Calculations on intermetallic TmRhSn [P-62m, hexagonal] with DFT (r2SCAN) (remark: 4f levels left out) yield an energy above hull of 0.0 meV/atom, a states at Fermi level of 0.53 per eV per atom, an unenhanced Sommerfeld coefficient of 3.75 mJ/(mol K²), a density of 10.69 g/cm³ and a formation energy with spin-orbit coupling of -0.975 eV/atom.
Calculations on intermetallic Ir2Pt [Immm, orthorhombic] with PET-OMAD-S (machine-learned potential) yield a lowest optical phonon at the zone centre (negative if imaginary) of 112.9 cm⁻¹, a mean linear thermal expansion coefficient at 300 K of 7.453 10⁻⁶/K, a mean Grüneisen parameter at 300 K of 2.515, a heat capacity at constant pressure at 300 K of 73.02 J/(mol K) and an entropy at 298.15 K of 106.71 J/(mol K).
Calculations on KGaPH [P3m1, trigonal] with r2SCAN+rVV10, harmonic yield a ratio of the lowest phonon gap's upper edge to its lower (1 if there is no gap) by r2SCAN of 1.26, a zero-point energy by r2SCAN of 75.2 meV per atom and a vibrational entropy at 298 K by r2SCAN of 102.0 J/(mol K).
Calculations on Al2(Se2O5)(SeO3)2 [Pc, monoclinic] with DFT (r2SCAN) yield a vibrational entropy (50 K) of 20 J/(mol K), a vibrational entropy (100 K) of 76 J/(mol K), a vibrational entropy (200 K) of 197 J/(mol K), a vibrational entropy (298 K) of 306 J/(mol K), a vibrational entropy (600 K) of 549 J/(mol K) and a vibrational entropy (1000 K) of 751 J/(mol K).
With r2SCAN, quasi-harmonic to first order, at constant pressure, with the electrons' part, if any, we obtain for RhTiSbO6 [P4_2nm, tetragonal] a heat capacity at constant pressure at 300 K by r2SCAN of 162.9 J/(mol K).
Calculations on CdGa4Bi4S (cadmium gallium bismuth sulfide) [R3m, rhombohedral] with r2SCAN+rVV10 yield an energy above hull of 23 meV/atom, a cohesive energy of 2.81 eV/atom, a states at Fermi level of 0.018 per eV per atom, an unenhanced Sommerfeld coefficient of 0.4 mJ/(mol K²), a density of 6.92 g/cm³ and a formation energy with spin-orbit coupling of -0.113 eV/atom.
Calculations on LaRuC2 [Cmcm] (+4.5% shear strain between [001] and [100]) with PBEsol+DMFT yield an electronic heat capacity coefficient γ of 5.812 mJ/(mol K²).
Calculations on intermetallic Zr2CoAu3 [P4mm, tetragonal] with PBEsol+DMFT yield an electronic heat capacity coefficient γ of 23.364 mJ/(mol K²).
Calculations on intermetallic Y2InAl2 [P4/mbm, tetragonal] with DFT (r2SCAN) yield an energy above hull of 40 meV/atom, a cohesive energy of 4.12 eV/atom, a states at Fermi level of 0.55 per eV per atom, an unenhanced Sommerfeld coefficient of 6.45 mJ/(mol K²) and a density of 4.85 g/cm³.
Calculations on Cs2NaGaF6 (cesium sodium gallium fluoride) [R-3m, rhombohedral] with DFT (r2SCAN) yield an isochoric heat capacity (50 K) of 68 J/(mol K), an isochoric heat capacity (100 K) of 131 J/(mol K), an isochoric heat capacity (200 K) of 197 J/(mol K), an isochoric heat capacity (298 K) of 221 J/(mol K), an isochoric heat capacity (600 K) of 242 J/(mol K) and an isochoric heat capacity (1000 K) of 247 J/(mol K).
Calculations on YRh2Ge (yttrium rhodium germanide) [I4/mmm, tetragonal] with DFT (r2SCAN) yield an energy above hull of 197 meV/atom, a cohesive energy of 5.45 eV/atom, a states at Fermi level of 0.27 per eV per atom, an unenhanced Sommerfeld coefficient of 2.52 mJ/(mol K²) and a density of 9.23 g/cm³.
With r2SCAN+U, we obtain for MgNiO2 (magnesium nickel oxide) [I4_1/amd, tetragonal] an isochoric heat capacity (50 K) of 4.0 J/(mol K), an isochoric heat capacity (100 K) of 22.0 J/(mol K), an isochoric heat capacity (200 K) of 58.4 J/(mol K), an isochoric heat capacity (298 K) of 76.8 J/(mol K), an isochoric heat capacity (600 K) of 93.2 J/(mol K) and an isochoric heat capacity (1000 K) of 97.2 J/(mol K).
With PET-OMAD-S (machine-learned potential), we obtain for intermetallic TiMo [Cmmm, orthorhombic] a lowest optical phonon at the zone centre (negative if imaginary) of 175.2 cm⁻¹, a mean linear thermal expansion coefficient at 300 K of 7.428 10⁻⁶/K, a mean Grüneisen parameter at 300 K of 1.500, a heat capacity at constant pressure at 300 K of 47.06 J/(mol K) and an entropy at 298.15 K of 60.54 J/(mol K).
With PBEsol+DMFT, we obtain for intermetallic YScIrNi [F-43m, cubic] an electronic heat capacity coefficient γ of 5.892 mJ/(mol K²).
Calculations on PtSb2(s) with DFT (r2SCAN) yield a volume change on forming from the elements of -12.4 %, a heat of formation of -153.6 kJ/mol and an energy above competing phases of -72 kJ/mol.
With PBEsol+DMFT, we obtain for Rh5Ni [Cmmm] an electronic heat capacity coefficient γ of 35.850 mJ/(mol K²).
With DFT (r2SCAN), we obtain for Mg2As (magnesium arsenide) [I4/mmm, tetragonal] an energy above hull of 127 meV/atom, a cohesive energy of 2.63 eV/atom, a states at Fermi level of 0.16 per eV per atom, an unenhanced Sommerfeld coefficient of 1.14 mJ/(mol K²) and a density of 3.49 g/cm³.
Calculations on intermetallic Ti2MnPt [Fm-3m, cubic] with DFT (r2SCAN) yield an energy above hull of 88 meV/atom, a cohesive energy of 5.11 eV/atom, a states at Fermi level of 0.99 per eV per atom, an unenhanced Sommerfeld coefficient of 9.32 mJ/(mol K²), a density of 9.52 g/cm³ and a formation energy with spin-orbit coupling of -0.544 eV/atom.
Calculations on Hf4TiVN4 (hafnium titanium vanadium nitride) [Cm, monoclinic] with PBEsol+DMFT yield an electronic heat capacity coefficient γ of 15.46 mJ/(mol K²).
Calculations on La5RhGe2 (lanthanum rhodium germanide) [Pbam, orthorhombic] with DFT (r2SCAN) yield an energy above hull of 13 meV/atom, a cohesive energy of 4.92 eV/atom, a states at Fermi level of 0.68 per eV per atom, an unenhanced Sommerfeld coefficient of 12.88 mJ/(mol K²) and a density of 6.69 g/cm³.
Calculations on zinc-blende beryllium telluride (BeTe) with r2SCAN, quasi-harmonic to first order, at constant pressure, with the electrons' part, if any yield a heat capacity at constant pressure at 300 K by r2SCAN of 42.0 J/(mol K).
Calculations on AgSbTe [Pnma, orthorhombic] with r2SCAN+rVV10, harmonic yield a ratio of the lowest phonon gap's upper edge to its lower (1 if there is no gap) by r2SCAN of 1, a zero-point energy by r2SCAN of 18.6 meV per atom and a vibrational entropy at 298 K by r2SCAN of 145.8 J/(mol K).
Calculations on intermetallic Hf3Co2Rh [P4/mmm, tetragonal] with DFT (r2SCAN) yield an energy above hull of 18 meV/atom, a cohesive energy of 6.24 eV/atom, a states at Fermi level of 0.52 per eV per atom, an unenhanced Sommerfeld coefficient of 7.44 mJ/(mol K²), a density of 12.78 g/cm³ and a formation energy with spin-orbit coupling of -0.580 eV/atom.
With DFT (r2SCAN), we obtain for intermetallic Fe5IrPt2 [I4/mmm, tetragonal] an energy above hull of 54 meV/atom, a cohesive energy of 5.42 eV/atom, a states at Fermi level of 0.76 per eV per atom, an unenhanced Sommerfeld coefficient of 14.24 mJ/(mol K²), a density of 13.27 g/cm³ and a formation energy with spin-orbit coupling of -0.193 eV/atom.